{"formula": "Dy2NpN4", "sg": "Pbam, No. 55", "xc": "r2SCAN", "distance to the next valence band of its spin [eV]": 0.00}
{"formula": "Ba6SrCa2Zn3", "sg": "Cmm2, No. 35", "xc": "r2SCAN", "lowest optical phonon at the zone centre (negative if imaginary) [cm⁻¹]": 25.05}
{"formula": "HfTa2", "sg": "P-62m, No. 189", "xc": "LDA (VWN)", "density of states within about 0.2 eV of the Fermi level [states/eV per atom]": 1.491}
{"formula": "RbMgAsI6", "sg": "P312, No. 149", "case": "Mg_As", "xc": "r2SCAN+rVV10 with HSE06 band edges", "remark": "further charges may be stable", "emission width at 300 K (electron capture at charge 0) [eV]": 0.60}